Simulation summary

| Crystal | Space group | Functional | Single-crystal elastic constant C11 [GPa] | Single-crystal elastic constant C12 [GPa] | Single-crystal elastic constant C13 [GPa] | Single-crystal elastic constant C33 [GPa] | Single-crystal elastic constant C44 [GPa] | Single-crystal elastic constant C66 [GPa] |
|---|---|---|---|---|---|---|---|---|
| C1 Fe1 Sc2 Zn1 | P4/mmm, #123 | r2SCAN meta-GGA | 255 | 28.4 | 41.7 | 284 | 67.1 | 47.1 |